Crystal	Space group	Method	Remark	Result
P63/mmc BN(0001) on Fm-3m Ir(111)	-	r²SCAN+rVV10	this method missed its lab check	static permittivity of the film along the normal 3.25
Ca2NbPt4Ge3	P-4m2	r²SCAN	-	nearest neighbours (Pt–Ge) 2.44 Å; nearest neighbours (Nb–Pt) 2.59 Å; nearest neighbours (Ca–Ge) 3.12 Å
Cs3BiU2S9	P-3m1	r²SCAN shifted to the HSE06 gap+SOC	-	refractive index at long wavelengths 3.20; electronic permittivity 10.2; refractive index at 589 nm 3.18; birefringence at long wavelengths 0.130; birefringence at 589 nm 0.306; onset of direct absorption at 1 per μm 0.94 eV
Lu2Sn2O7 (110) [Fd-3m]/Xe (110) [Fm-3m] heterointerface	-	r²SCAN+rVV10 with HSE06 band edges	-	valence offset (film less substrate) 0.903 eV; conduction offset (film less substrate) -1.61 eV